First-principles data

compound; symmetry; system; method; result
(001) triclinic Ba2AlS4 surface; P-1, No. 2; Ba termination above S; r2SCAN+rVV10; surface energy 0.66 J/m2
orthorhombic Sr3Rh2; Cmmm, No. 65; -; DFT-r2SCAN; site moments (Rh) 0.29 μB